## ordered NiSn$_{0.5}$Ge$_{0.5}$ (space group No. 59)
r²SCAN results
cell volume (8 atoms): 122.4 Å³
volume per atom: 15.30 Å³

## Ru$_2$Pt (space group No. 71)
r²SCAN results
cell volume (Z = 2): 84.59 Å³

## CuCdAlS$_3$ (space group No. 8)
r²SCAN results
cell volume: 245.5 Å³
number of atoms in the cell: 12
volume per atom: 20.46 Å³

## VWO5 (space group Amm2)
GGA-PBEsol results
cell volume: 174.2 Å³
number of atoms in the cell: 14

## VSn$_4$ (space group No. 121)
GGA-PBEsol results
cell volume (Z = 2): 236.3 Å³

## Bi$_2$Sb$_2$STe$_5$ (space group No. 10)
r2SCAN+D3(BJ) results
cell volume: 323.6 Å³
number of atoms in the cell: 10

## NbVO4F2 (space group P21/c)
r²SCAN results
cell volume (32 atoms): 504.6 Å³

## Zr3PbC (space group Pm-3m)
r2SCAN+rVV10 results
cell volume (5 atoms): 95.70 Å³

## monoclinic potassium silver manganese bromide K2AgMnBr6 (space group P2_1/c, No. 14)
r2SCAN+U results
cell volume: 589.0 Å³
number of formula units Z: 2

## Cu3AsS4 (space group I-42m)
r²SCAN results
cell volume: 289.9 Å³
number of formula units Z: 2

## Ba$_2$HfZrS$_6$ (space group No. 99)
SevenNet-l3i5 (machine-learned potential) results
cell volume: 255.5 Å³
number of formula units Z: 1

## Cs3AgO (space group P63/mmc)
GGA-PBEsol results
cell volume: 385.5 Å³
number of formula units Z: 2